crystal & symmetry & functional & remark & mixing energy relative to Ba$_{3}$GeO$_{5}$ and Ba$_{3}$GeS$_{5}$ in the P$\bar{4}$3m structure [meV atom⁻¹] \\
\hline
Ba3GeS2O3 & R3m & WC & doubtful: it includes the strain energy of another functional's geometry & 27.85 \\